Simulation summary

Crystal; Symmetry; System; Theory; Remark; Result
Rh₄Ni₅Mn; C2/m, no. 12; -; r2SCAN; -; "μ_0M_s 1.01 T; spin polarization ratio at the Fermi level -27 %"
magnesium metagermanate; P2₁/m, no. 11; -; PET-OMat-S+D3(BJ) (machine-learned potential); -; min. optical phonon freq. at Γ (imag. as negative) 85.27 cm^-1
MgSc2Ru; P4/mmm; -; PBEsol; -; formation enthalpy -0.39 eV per atom
OsTl₃Cl₇; Cm, no. 8; -; r2SCAN+rVV10; -; VB1–VB2 splitting in the spin channel of the VBM 0.38 eV
Pt₂Y₅O₁₂; C2/m, no. 12; -; r2SCAN; -; "minimum Pt–O interatomic distance 1.97 angstrom; minimum Y–O interatomic distance 2.27 angstrom"
TiTaCrCo; F-43m; -; r2SCAN; -; "plasma energy 3.15 eV; rms band velocity at the Fermi level 3.78 ×10⁵ m/s; ρλ 20.2 ×10⁻¹⁶ Ω m²"
NbNaO₂; P6₃/mmc, no. 194; -; r2SCAN; -; "average QTAIM charge of Na 0.86 e; average QTAIM charge of Nb 1.80 e; average QTAIM charge of O -1.33 e"
CrMnPd6; P4/mmm; -; r2SCAN; -; V/N 14.8 Å3/atom
Bi₆AuRh; C2/m, no. 12; -; r2SCAN+rVV10; -; density of states at the Fermi level 0.53 per eV per atom
amorphous 40.8Al₂O₃–39.4SiO₂–19.7CaO (mol%); -; -; r2SCAN+rVV10; "a learned potential made the glass; this method failed its lab check; its conductivities tend to be low"; thermal conductivity at 600 K from Allen-Feldman theory 1.29 W/(m·K)
TaScS₄; P2/m, no. 10; -; r2SCAN+SOC; The undoped crystal's own electrons and holes change the coefficient by 10 μV/K or more up to 10¹⁸ per cm³ at 300 K, up to 10¹⁹ at 600 K and up to 10²⁰ at 900 K, and the second set's often at heavier doping and lower temperature too. Those values, of which some even have their sign reversed, hang on the gap, and on giving electrons and holes the same relaxation time. r2SCAN usually makes a gap too narrow. HSE06 gives these bands a gap of 0.70 eV; "Seebeck coefficient α (undoped, direction of maximum σ, T = 300 K) -547 μV/K; Seebeck coefficient α (undoped, direction of maximum σ, T = 600 K) -336 μV/K; Seebeck coefficient α (undoped, direction of maximum σ, T = 900 K) -247 μV/K; Seebeck coefficient α without doping (second most conductive axis, T = 300 K) 561 μV/K; Seebeck coefficient α without doping (second most conductive axis, T = 600 K) 386 μV/K; Seebeck coefficient α without doping (second most conductive axis, T = 900 K) 319 μV/K"
AlPtMg; Pnma, no. 62; -; MN12-L; -; mean density of states in a window of roughly ±0.4 eV centred on EF 0.340 states/eV per atom
monoclinic zirconia; -; diffusion of interstitial Ga, +1 charge state; CCSD(T) embedded in RPA+; this method missed its lab check; barrier height for migration in the [1 0 1] direction 2.76 eV
Sc3Cu2Sn3; P-62m; -; GAM; -; mean density of states in a window of roughly ±0.2 eV centred on EF 0.652 states/eV per atom
AgSiP; R3m, no. 160; -; r2SCAN; -; "conduction-band density-of-states effective mass 0.68 m0; effective density of states for electrons at T = 300 K 1.4e+19 cm^-3; ΔE to next CB 1.55 eV; hole effective mass 0.38 m0; hole density-of-states effective mass 3.3 m0; effective density of states at the valence band edge at 300 K 1.5e+20 cm^-3"
CdMgTe₂; P3m1, no. 156; -; r2SCAN+rVV10; -; "energy above the ground-state hull 4 meV per atom; cohesive energy 2.81 eV per atom; ρ 4.78 g cm⁻³; E_form (SOC) -0.761 eV per atom"